rhombohedral Li3GaF6 (R3); r2SCAN+rVV10; hole self-trapping energy: 2.017 eV; depth of the self-trapped hole's level: 5.07 eV
orthorhombic Y2Ni3Ga5 (Ibam); r²SCAN; electrons per atom (filled shells, Y 4d): 2.1; band centre from the Fermi level (filled shells, Y 4d): -2.60 eV; electrons per atom (filled shells, Ni 3d): 8.8; band centre from the Fermi level (filled shells, Ni 3d): -2.07 eV; electrons per atom (filled shells, Ga 4s): 1.1; band centre from the Fermi level (filled shells, Ga 4s): -6.79 eV
ordered GaTe0.5Se0.5, isolated sheet; HSE (remark: doubtful); ionization potential: 5.96 eV
rhombohedral InIrSe3(0001) surface (R-3), terminated by a half layer of In, with 3 Se beneath; r2SCAN+rVV10; tensile surface stress averaged over directions: 0.3 N/m
cubic MgNi(210) surface (Pm-3m); r²SCAN; surface energy: 1.61 J/m²
Fe2Si3 (Pbcn); r²SCAN; mean electron effective mass: 2.30 electron masses
rhombohedral Mo3Te4(01-12)/orthorhombic Ru2Si(010) interface; r2SCAN+rVV10; work of separation: 1.45 J/m²; shortest distance across: 2.43 Å; contact potential: 0.42 eV
orthorhombic CN (Pnnm), temp. 600 K; r²SCAN; cubic forces at classical thermal displacements percent of harmonic: 11; four phonon percent of heat carrying phonons scattering: 3; tunnelling percent of conductivity: 0.00
monoclinic Zn2Ge2P3Sb (C2); r²SCAN; elastic Debye temperature: 376.6 K
trigonal BaY2Se3 (P-3m1); r2SCAN+rVV10; electrons per atom (filled shells, Ba 5p): 6.0; band centre from the Fermi level (filled shells, Ba 5p): -14.56 eV; electrons per atom (filled shells, Y 4d): 2.1; electrons per atom (filled shells, Se 4p): 4.8; band centre from the Fermi level (filled shells, Se 4p): -4.70 eV
tetragonal Sc2RhIn (P4/mmm); r²SCAN; states at the Fermi level per eV per atom of its element (Sc 3d): 0.67; states at the Fermi level per eV per atom of its element (Rh 4d): 0.59; states at the Fermi level per eV per atom of its element (In 5s): 0.045; states at the Fermi level per eV per atom of its element (In 5p): 0.29
trigonal NiMnSe2 (P-3m1); HSE; calculated least direct gap: 1.70 eV
triclinic Gd3AuO6 (P-1); r²SCAN; elastic constant (C24): -8.5 GPa; elastic constant (C25): -11.5 GPa; elastic constant (C26): 12.1 GPa; elastic constant (C34): -6.7 GPa; elastic constant (C35): -26.0 GPa; elastic constant (C36): 0.3 GPa
MgCu5S5Se (P3m1), -0.75% biaxial strain in the (0001) plane; GGA-PBEsol; density of states within about 0.4 eV of the Fermi level: 0.650 states/eV per atom; energy relative to the unstrained cell: 0.707 meV/atom; mean in-plane stress, positive in tension: -0.844 GPa
orthorhombic CuTiF6 (Immm), using the CuZrF6 cell parameters; GGA-PBEsol; net magnetic moment: 0.12 μB per atom
trigonal MnTe2 (P-3m1); HSE; calculated band gap: 0.00 eV
Ti2Zn2GaAl (P-6m2); r²SCAN; plasma frequency: 2.78 eV; rms Fermi velocity: 3.60 ×10⁵ m/s; resistivity times mean free path: 24.6 ×10⁻¹⁶ Ω m²; lowest plasma frequency: 2.07 eV; highest plasma frequency: 3.82 eV; resistivity times mean free path along best axis: 13.9 ×10⁻¹⁶ Ω m²
KTi2H2F11 (P-1); r²SCAN; electrons per atom (filled shells, K 3p): 6.0; band centre from the valence band top (filled shells, K 3p): -8.21 eV; electrons per atom (filled shells, Ti 3d): 1.7; band centre from the valence band top (filled shells, Ti 3d): -2.47 eV; electrons per atom (filled shells, H 1s): 0.2; band centre from the valence band top (filled shells, H 1s): -4.67 eV
Zr3PtC (Cmcm); r²SCAN; unscreened plasma energy of free electrons: 2.97 eV; least unscreened plasma energy over polarisations: 2.18 eV; lowest plasmon: 15.42 eV; plasmonic quality −ε1/ε2 at 633 nm: 0.10; sunlight absorbed by an opaque piece: 44 %; daylight through a 10 nm film: 28 %
AlC4N2H4Br3 (C2/c); r2SCAN+SOC; valence spin splitting: 0.00 meV; valence spin splitting coefficient α: 0.00 eV Å; conduction spin splitting: 0.00 meV; conduction spin splitting coefficient α: 0.00 eV Å
tetragonal Sr2PdAu3Ga4 (P-4m2); r²SCAN; mean Bader basin volume (Sr): 18.8 Å³; mean Bader basin volume (Pd): 22.4 Å³; mean Bader basin volume (Au): 27.5 Å³; mean Bader basin volume (Ga): 16.9 Å³
cubic ThN(110)/orthorhombic BaAu2P4(001) interface; r2SCAN+rVV10 (remark: this method failed a lab check: work of separation); work of separation: 2.38 J/m²
scheelite-type CaMoO4 (I41/a), n-type carriers; r2SCAN+SOC; Seebeck coefficient at 900 K (doping 1e+18 per cm³): -778 μV/K; Seebeck coefficient at 900 K (doping 1e+19 per cm³): -580 μV/K; Seebeck coefficient at 900 K (doping 1e+20 per cm³): -382 μV/K; Seebeck coefficient at 900 K (doping 1e+21 per cm³): -192 μV/K
tetragonal Sc2MnFeIr2Al2 (P-4m2); r2SCAN+rVV10 (remark: doubtful); orbital moment of the most magnetic element: 0.026 μB
delafossite PtCoO2, phosphorus substitutional on oxygen (P_O), 1 out of 14; N12 (remark: doubtful: it includes the strain energy of another functional's geometry); substitution energy: 2.92 eV
trigonal Pb2CdI6 (P-31m); r2SCAN+rVV10; hole mass (in the ab plane): 1.1 m_e; hole mass (along c): 1.2 m_e
rhombohedral Ir3Co4(11-20) surface (R3m), 3.9 Å thick film; MACE-MPA-0 (machine-learned potential); surface energy: 2.53 J/m²
AlSb(001) with a VNi2Ga overlayer; r²SCAN; interface energy: 0.75 J/m²
tetragonal Ti2Ru2In (P4/mbm); r²SCAN; density of states within about 0.2 eV of the Fermi level: 0.814 states/eV per atom
trigonal CdThTeO6 (P-31c); r²SCAN; energy above hull: 27 meV/atom; cohesive energy: 5.09 eV/atom; density: 7.43 g/cm³; formation energy with spin-orbit coupling: -2.156 eV/atom
Ca2MnTiO6 (I4/m); r2SCAN+U; Neel temperature: 30 K; mean field temperature: 42 K; Curie Weiss temperature: -77 K; magnon bandwidth: 9.2 meV; fastest magnon speed: 5.3 km/s; slowest magnon speed: 3.1 km/s
M-LiTa3O8, chlorine substitutional on oxygen (Cl_O), 8f site at (0.15, 0.05, 0.06); r2SCAN with HSE06 band edges; transition level above valence band (+1/0): 4.50 eV; transition level below conduction band (+1/0): 0.44 eV